First-principles data

Within PBE+D3(BJ), a free-standing 2D crystal of GaS (bilayer, 180° twist, S on top of Ga) is found to have a bilayer binding energy of 0.278 J/m².
Within PBEsol+DMFT at 600 K, KNaCoN (Pmmm) (double counting: following, kelvin: 600) is found to have a magnetic-ion share of the DMFT DOS at the gap edge where that share is smaller (0 if gapless or if a wide band sets the gap) of 0.0 %.